monoclinic LiSr2Fe2N3 (C2/c) was studied in r²SCAN, where its Cv(50 K) equals 29.6 J/(mol K), its Cv(100 K) equals 78.4 J/(mol K), its Cv(200 K) equals 134.4 J/(mol K), its Cv(298 K) equals 161.6 J/(mol K), its Cv(600 K) equals 188.0 J/(mol K) and its Cv(1000 K) equals 195.2 J/(mol K). Within r²SCAN, hexagonal CrRhAs (P-62m) is found to have a Cv(50 K) of 19.5 J/(mol K), a Cv(100 K) of 46.8 J/(mol K), a Cv(200 K) of 65.4 J/(mol K), a Cv(298 K) of 70.2 J/(mol K), a Cv(600 K) of 73.8 J/(mol K) and a Cv(1000 K) of 74.4 J/(mol K). Within r2SCAN+U, rhombohedral In2AlVO6 (R3) is found to have a Cv(50 K) of 21 J/(mol K), a Cv(100 K) of 64 J/(mol K), a Cv(200 K) of 144 J/(mol K), a Cv(298 K) of 187 J/(mol K), a Cv(600 K) of 231 J/(mol K) and a Cv(1000 K) of 242 J/(mol K). tetragonal MoGe2 was studied in r²SCAN, where its Cv(50 K) equals 12.6 J/(mol K), its Cv(100 K) equals 42.3 J/(mol K), its Cv(200 K) equals 63.9 J/(mol K), its Cv(298 K) equals 69.6 J/(mol K), its Cv(600 K) equals 73.5 J/(mol K) and its Cv(1000 K) equals 74.4 J/(mol K). Pb2HgO2I2 (C2/m) was studied in r2SCAN+rVV10, where its Cv(50 K) equals 89.6 J/(mol K), its Cv(100 K) equals 123.2 J/(mol K), its Cv(200 K) equals 151.2 J/(mol K), its Cv(298 K) equals 162.4 J/(mol K), its Cv(600 K) equals 170.8 J/(mol K) and its Cv(1000 K) equals 173.6 J/(mol K). Within r²SCAN, hexagonal LaSeF (P-6m2) is found to have a Cv(50 K) of 22.5 J/(mol K), a Cv(100 K) of 46.8 J/(mol K), a Cv(200 K) of 64.8 J/(mol K), a Cv(298 K) of 69.9 J/(mol K), a Cv(600 K) of 73.5 J/(mol K) and a Cv(1000 K) of 74.4 J/(mol K). Within r²SCAN, Cu3Au-type Mn3Rh is found to have a Cv(50 K) of 20.8 J/(mol K), a Cv(100 K) of 59.2 J/(mol K), a Cv(200 K) of 86.4 J/(mol K), a Cv(298 K) of 93.2 J/(mol K), a Cv(600 K) of 98.0 J/(mol K) and a Cv(1000 K) of 99.2 J/(mol K). orthorhombic Y5Si4 (Pnma) was studied in r²SCAN, where its Cv(50 K) equals 54.9 J/(mol K), its Cv(100 K) equals 133.2 J/(mol K), its Cv(200 K) equals 191.7 J/(mol K), its Cv(298 K) equals 208.8 J/(mol K), its Cv(600 K) equals 220.5 J/(mol K) and its Cv(1000 K) equals 223.2 J/(mol K). Within r2SCAN+rVV10, tetragonal Sr2Ca2Sb2O (I4/mmm) is found to have a Cv(50 K) of 60.9 J/(mol K), a Cv(100 K) of 117.6 J/(mol K), a Cv(200 K) of 154.0 J/(mol K), a Cv(298 K) of 164.5 J/(mol K), a Cv(600 K) of 172.2 J/(mol K) and a Cv(1000 K) of 173.6 J/(mol K). Within r2SCAN+rVV10, rhombohedral MgCdTe2 (R3m) is found to have a Cv(50 K) of 45.2 J/(mol K), a Cv(100 K) of 72.8 J/(mol K), a Cv(200 K) of 90.8 J/(mol K), a Cv(298 K) of 95.6 J/(mol K), a Cv(600 K) of 98.8 J/(mol K) and a Cv(1000 K) of 99.2 J/(mol K). Within r²SCAN, Gd(SO4)Cl (P21/c) is found to have a Cv(50 K) of 30.1 J/(mol K), a Cv(100 K) of 66.5 J/(mol K), a Cv(200 K) of 102.9 J/(mol K), a Cv(298 K) of 123.2 J/(mol K), a Cv(600 K) of 153.3 J/(mol K) and a Cv(1000 K) of 165.9 J/(mol K). monoclinic Mn2P2S7 (C2) was studied in r²SCAN, where its Cv(50 K) equals 65 J/(mol K), its Cv(100 K) equals 130 J/(mol K), its Cv(200 K) equals 204 J/(mol K), its Cv(298 K) equals 234 J/(mol K), its Cv(600 K) equals 263 J/(mol K) and its Cv(1000 K) equals 270 J/(mol K).